Computed values

According to r2SCAN, Eu3Ni13B2 (P6/mmm, no. 191) (remark: metallic, and in good metals electrons carry most of the heat) has a B/G of 2.09, a longitudinal sound velocity of 5.20 km s⁻¹, a shear sound velocity of 2.81 km s⁻¹, a vm of 3.14 km s⁻¹, a Debye temperature of 398 K and a lower limit of lattice thermal conductivity of 1.1 W/m-K. At the r2SCAN level, Fe3Co (Imma) (remark: metallic, and in good metals electrons carry most of the heat) shows a B/G of 1.96, a shear sound velocity of 3.48 km s⁻¹, a vm of 3.88 km s⁻¹, a Debye temperature of 512 K and a lower limit of lattice thermal conductivity of 1.5 W/m-K. According to r2SCAN, Li8ThSe6 (R-3, no. 148) has a B/G of 1.64, a longitudinal sound velocity of 4.05 km s⁻¹, a shear sound velocity of 2.35 km s⁻¹, a vm of 2.61 km s⁻¹, a Debye temperature of 284 K and a lower limit of lattice thermal conductivity of 0.65 W/m-K. At the r2SCAN level, Y4InC2S (P-6m2, no. 187) (remark: metallic, and in good metals electrons carry most of the heat) shows a B/G of 1.63, a longitudinal sound velocity of 5.53 km s⁻¹, a shear sound velocity of 3.21 km s⁻¹, a vm of 3.57 km s⁻¹, a Debye temperature of 383 K and a lower limit of lattice thermal conductivity of 0.87 W/m-K. According to r2SCAN, Cs4Mg3H10 (Cmce, no. 64) has a B/G of 1.41, a longitudinal sound velocity of 3.52 km s⁻¹, a shear sound velocity of 2.12 km s⁻¹, a vm of 2.35 km s⁻¹, a Debye temperature of 264 K and a lower limit of lattice thermal conductivity of 0.62 W/m-K. At the r²SCAN+rVV10 level, Ba2GaSb2 (Ibam, no. 72) (remark: metallic, and in good metals electrons carry most of the heat) shows a B/G of 2.16, a longitudinal sound velocity of 3.23 km s⁻¹, a shear sound velocity of 1.73 km s⁻¹, a vm of 1.93 km s⁻¹, a Debye temperature of 174 K and a lower limit of lattice thermal conductivity of 0.34 W/m-K. At the r²SCAN+U level, SrNi4O8 (R-3m, no. 166) shows a B/G of 1.94, a longitudinal sound velocity of 6.19 km s⁻¹, a shear sound velocity of 3.42 km s⁻¹, a vm of 3.81 km s⁻¹, a Debye temperature of 485 K and a lower limit of lattice thermal conductivity of 1.3 W/m-K. According to r²SCAN+rVV10, Te3Se (C2/m, no. 12) (remark: metallic, and in good metals electrons carry most of the heat) has a B/G of 5.92, a longitudinal sound velocity of 3.11 km s⁻¹, a shear sound velocity of 1.15 km s⁻¹, a vm of 1.31 km s⁻¹, a Debye temperature of 126 K and a lower limit of lattice thermal conductivity of 0.32 W/m-K. At the r2SCAN level, K7CaY2B15O30 (R32, no. 155) shows a B/G of 2.18, a longitudinal sound velocity of 5.25 km s⁻¹, a shear sound velocity of 2.80 km s⁻¹, a vm of 3.13 km s⁻¹, a Debye temperature of 388 K and a lower limit of lattice thermal conductivity of 1.0 W/m-K. According to r2SCAN, NbPd9Au2 (P4/mmm) (remark: metallic, and in good metals electrons carry most of the heat) has a B/G of 3.32, a longitudinal sound velocity of 4.47 km s⁻¹, a shear sound velocity of 2.07 km s⁻¹, a vm of 2.33 km s⁻¹, a Debye temperature of 279 K and a lower limit of lattice thermal conductivity of 0.77 W/m-K. According to r2SCAN, Zr3Rh2 (P4/mmm) (remark: metallic, and in good metals electrons carry most of the heat) has a B/G of 3.31, a longitudinal sound velocity of 4.92 km s⁻¹, a shear sound velocity of 2.28 km s⁻¹, a vm of 2.57 km s⁻¹, a Debye temperature of 288 K and a lower limit of lattice thermal conductivity of 0.75 W/m-K. According to r2SCAN, PdIrF6 (P-31c) has a B/G of 2.28, a longitudinal sound velocity of 3.51 km s⁻¹, a shear sound velocity of 1.84 km s⁻¹, a vm of 2.06 km s⁻¹, a Debye temperature of 262 K and a lower limit of lattice thermal conductivity of 0.73 W/m-K. According to r²SCAN+rVV10, C8H13N2O5P (Pc, no. 7) has a B/G of 2.25, a longitudinal sound velocity of 4.02 km s⁻¹, a shear sound velocity of 2.12 km s⁻¹, a vm of 2.37 km s⁻¹, a Debye temperature of 342 K and a lower limit of lattice thermal conductivity of 1.1 W/m-K. At the r2SCAN level, HfPtAl2 (Cmcm, no. 63) (remark: metallic, and in good metals electrons carry most of the heat) shows a B/G of 2.15, a longitudinal sound velocity of 4.88 km s⁻¹, a shear sound velocity of 2.62 km s⁻¹, a vm of 2.92 km s⁻¹, a Debye temperature of 339 K and a lower limit of lattice thermal conductivity of 0.86 W/m-K. According to r2SCAN, Nb2Ni9Al (P4/mmm, no. 123) (remark: metallic, and in good metals electrons carry most of the heat) has a B/G of 2.41, a longitudinal sound velocity of 6.23 km s⁻¹, a shear sound velocity of 3.22 km s⁻¹, a vm of 3.60 km s⁻¹, a Debye temperature of 472 K and a lower limit of lattice thermal conductivity of 1.4 W/m-K. According to r2SCAN, LaTi2Sn (Cmcm, no. 63) (remark: metallic, and in good metals electrons carry most of the heat) has a B/G of 1.90, a longitudinal sound velocity of 4.55 km s⁻¹, a shear sound velocity of 2.53 km s⁻¹, a vm of 2.82 km s⁻¹, a Debye temperature of 288 K and a lower limit of lattice thermal conductivity of 0.63 W/m-K. According to r²SCAN+rVV10, C4H7N2O3PZn (P212121) has a B/G of 2.25, a longitudinal sound velocity of 3.89 km s⁻¹, a shear sound velocity of 2.06 km s⁻¹, a vm of 2.30 km s⁻¹, a Debye temperature of 320 K and a lower limit of lattice thermal conductivity of 0.97 W/m-K. At the r2SCAN level, MnSc2Se4 (Fd-3m) shows a B/G of 2.73, a longitudinal sound velocity of 4.64 km s⁻¹, a shear sound velocity of 2.30 km s⁻¹, a vm of 2.58 km s⁻¹, a Debye temperature of 264 K and a lower limit of lattice thermal conductivity of 0.61 W/m-K. According to r2SCAN, ZnIrF6 (P-31c, no. 163) has a B/G of 3.27, a longitudinal sound velocity of 3.32 km s⁻¹, a shear sound velocity of 1.55 km s⁻¹, a vm of 1.74 km s⁻¹, a Debye temperature of 225 K and a lower limit of lattice thermal conductivity of 0.67 W/m-K. According to r2SCAN, Sc5NiIn4 (P4/mmm) (remark: metallic, and in good metals electrons carry most of the heat) has a B/G of 1.87, a longitudinal sound velocity of 4.77 km s⁻¹, a shear sound velocity of 2.66 km s⁻¹, a vm of 2.96 km s⁻¹, a Debye temperature of 320 K and a lower limit of lattice thermal conductivity of 0.74 W/m-K. According to r²SCAN+rVV10, GeTeSe (P1, no. 1) has a B/G of 2.26, a longitudinal sound velocity of 2.66 km s⁻¹, a shear sound velocity of 1.40 km s⁻¹, a vm of 1.57 km s⁻¹, a Debye temperature of 149 K and a lower limit of lattice thermal conductivity of 0.31 W/m-K. According to r2SCAN, Ca2Au2Zn (Immm, no. 71) (remark: metallic, and in good metals electrons carry most of the heat) has a B/G of 2.85, a longitudinal sound velocity of 3.42 km s⁻¹, a shear sound velocity of 1.67 km s⁻¹, a vm of 1.88 km s⁻¹, a Debye temperature of 197 K and a lower limit of lattice thermal conductivity of 0.47 W/m-K. According to r2SCAN, AlNbO4 (C2/m, no. 12) has a B/G of 2.61, a longitudinal sound velocity of 8.21 km s⁻¹, a shear sound velocity of 4.13 km s⁻¹, a vm of 4.63 km s⁻¹, a Debye temperature of 607 K and a lower limit of lattice thermal conductivity of 1.8 W/m-K. According to r2SCAN, Ba9In4H (I4/m, no. 87) (remark: metallic, and in good metals electrons carry most of the heat) has a B/G of 2.20, a longitudinal sound velocity of 2.52 km s⁻¹, a shear sound velocity of 1.34 km s⁻¹, a vm of 1.50 km s⁻¹, a Debye temperature of 128 K and a lower limit of lattice thermal conductivity of 0.24 W/m-K.